DFT results

Calculations on trigonal MgI<sub>2</sub>(0001) on rhombohedral BaGeF<sub>6</sub>(11-20) with r2SCAN+rVV10 yield an interface separation energy of 0.17 J m⁻², a minimum interfacial distance of 3.15 angstrom and an interface dipole of -0.14 eV.